Q: What does r2SCAN give for the (210) facet of Mn2Ga5 (space group P4/mbm, #127)?
A: The surface energy is 0.98 J/m2.

Q: What does a dielectric-dependent hybrid+SOC give for the NaNb0.25Sb0.75O3/NaTa0.5Sb0.5O3 interface, (001) orientation, at the in-plane lattice constant of NaNb0.25Sb0.75O3?
A: The hole barrier from the first layer into the second is -0.031 eV, the calculated first layer's gap is 4.667 eV and the calculated second layer's gap is 5.521 eV.

Task: estimate the r2SCAN result for PtPdNi2Si2 (space group P4mm, #99).
Answer: lattice constant a 3.542 Å, lattice constant c 6.022 Å, density 10.44 g/cm³ and mean distance to the nearest neighbour 2.319 Å

Q: What does r2SCAN give for NbMnB2 (space group Pnma, #62)?
A: The elastic constant (C44) is 194 GPa, the elastic constant (C55) is 132 GPa and the elastic constant (C66) is 205 GPa.

Q: What does MACE-MPA-0 (machine-learned potential) give for Lu4Ir2AgAuC2 (space group I4/mmm, #139) (under +2.25% shear between [100] and [001]) (remark: without LO-TO splitting)?
A: The top optical phonon is 905 cm-1.

Q: What does r2SCAN give for Mg2VSbO6 (space group R3, #146) (evaluated at temperature T = 300 K)?
A: The frequency below which heat is carried (50%) is 86 cm-1 and the frequency below which heat is carried (90%) is 192 cm-1.

Q: What does HSE06 give for Si on Al's site in CuAlTeSe (space group Cc) (remark: further charges may be stable)?
A: The transition level above valence band (+1/-1) is 1.45 eV and the transition level below conduction band (+1/-1) is 0.71 eV.

Task: estimate the r2SCAN+rVV10 with HSE06 band edges result for the fluorite CaF2(111)/cubic CaO(100) interface.
Answer: valence offset (film less substrate) -3.83 eV and conduction offset (film less substrate) 0.35 eV

Q: What does r2SCAN+U give for LiFe2SbO6 (space group Cmc21)?
A: The calculated least direct gap is 2.29 eV.

Task: estimate the MACE-MPA-0 (machine-learned potential) result for Li3Sc3Ag3AlGa2 (space group Imm2, #44).
Answer: shear modulus (Hill average) 30.84 GPa, Young's modulus (Hill average) 80.80 GPa, highest zone-centre vibration of the computed cell 377.9 cm⁻¹, energy of mixing from LiScAgAl and LiScAgGa in the F-43m structure 1.079 meV/atom, Poisson's ratio (Hill average) 0.310 and longitudinal speed of sound in a polycrystal 4.606 km/s

Q: What does r2SCAN+rVV10 give for ReH6Cl12 (space group P-1, #2)?
A: The mean electron mass is 9.50 m_e.

Task: estimate the r2SCAN result for SrMgF4 (space group Cmc2_1, #36).
Answer: gap slope with pressure 83.1 meV/GPa, calculated gap slope with log volume -5.86 eV, calculated least direct gap slope with log volume -5.07 eV and hydrostatic bulk modulus 70.5 GPa

Q: What does OFR2 give for TiZn2Al (space group P4/mmm, #123)?
A: The volume is 14.6 Å³/atom.

Q: What does r2SCAN+rVV10 give for Sr2UNpS6 (space group P2_1/c, #14)?
A: The electron density of states mass is 1.9 m_e, the effective density of conduction states at 300 K is 6.6e+19 per cm³, the distance to the next conduction band of its spin is 0.01 eV, the distance to the conduction bottom of the other spin is 1.01 eV, the hole mass is 20 m_e and the hole density of states mass is 11 m_e.

Task: estimate the MACE-MPA-0 (machine-learned potential) result for CdBi2O6 (space group C2/m, #12).
Answer: energy of formation -0.96 eV/atom

Task: estimate the r2SCAN+SOC result for VNi2Ru (space group P4/mmm, #123).
Answer: spin magnetisation 0.18 T

Q: What does HSE06 give for Y3GeO5(OH)3 (space group P2_1/m, #11)?
A: The calculated least direct gap is 6.11 eV and the calculated band gap with spin-orbit coupling is 6.10 eV.

Task: estimate the EAM (force field) result for Pt7Ni4 (space group P-1).
Answer: volume 13.3 Å³/atom

Q: What does r2SCAN give for CuSeO4 (space group P2_1/m, #11)?
A: The shear modulus is 29.5 GPa, the Young's modulus is 76.0 GPa, the Poisson ratio is 0.29, the density is 4.69 g/cm³, the hydrostatic bulk modulus is 54.2 GPa and the universal anisotropy index is 1.4.

Q: What does r2SCAN+U give for Sr2CrMoO6 (space group C2/m, #12)?
A: The volume is 12.1 Å³/atom.

Task: estimate the r2SCAN result for Sc6PtAg5 (space group Immm).
Answer: states at the Fermi level per eV per atom of its element (Sc 3d) 0.85, states at the Fermi level per eV per atom of its element (Pt 5d) 0.13 and states at the Fermi level per eV per atom of its element (Ag 4d) 0.067

Q: What does r2SCAN give for NbFeIrZn (space group F-43m, #216)?
A: The cohesive energy with spin-orbit coupling is 4.98 eV/atom.

Task: estimate the r2SCAN+rVV10 result for the (010) facet of ordered Cs2TeSe1.5S0.5 (space group P1, #1).
Answer: surface energy 0.27 J/m2

Task: estimate the r2SCAN result for Sc3Ni (space group Pnma).
Answer: nearest neighbours (Sc–Ni) 2.53 Å

Q: What does r2SCAN+U give for Cd(VO)2(PO4)2 (space group P2_1/c, #14)?
A: The electrons per atom (filled shells, Cd 4d) is 9.9, the band centre from the valence band top (filled shells, Cd 4d) is -7.87 eV, the electrons per atom (filled shells, V 3d) is 3.0, the band centre from the valence band top (filled shells, V 3d) is -3.43 eV, the electrons per atom (filled shells, P 3p) is 1.0 and the band centre from the valence band top (filled shells, P 3p) is -6.59 eV.

Task: estimate the PET-OMat-S (machine-learned potential) result for Lu replacing Pt (site 1 of 3) in PtS (space group P4_2/m, #84) (site fraction 1/16).
Answer: substitution energy -2.93 eV

Q: What does HSE06 give for a Cd interstitial in ordered Hg0.25Cd0.75Se (space group P-43m, #215) (remark: further charges may be stable)?
A: The transition level above valence band (+2/+1) is 1.04 eV, the transition level below conduction band (+2/+1) is 0.03 eV, the transition level above valence band (+1/0) is 1.07 eV and the transition level below conduction band (+1/0) is 0.00 eV.

Task: estimate the r2SCAN result for Hf3CuN (space group Cmcm, #63).
Answer: shear modulus 93 GPa and Young's modulus 236 GPa

Task: estimate the PBEsol+DMFT result for Ru6CoCu (space group Pm-3, #200).
Answer: largest lasting moment of a d shell in the paramagnet 0.711 μB, largest instantaneous moment of a d shell 1.645 μB and mass enhancement of the quasiparticles 1.555

Task: estimate the r2SCAN result for the (10-10) facet of Ca3Al3NbSi2O14 (space group P321, #150) (outermost layer O, subsurface Ca).
Answer: filled surface states above valence top 1.10 eV and tensile surface stress averaged over directions -1.7 N/m

Q: What does r2SCAN give for IrSn2 (space group Fm-3m, #225)?
A: The states at the Fermi level is 0.40 per eV per atom.

Task: estimate the HSE06+SOC result for the Ge0.96875Sn0.03125/Al0.3125Ga0.6875As interface, (110) orientation, at the in-plane lattice constant of Ge.
Answer: hole barrier from the first layer into the second 0.860 eV, calculated first layer's gap 0.579 eV and calculated second layer's gap 1.719 eV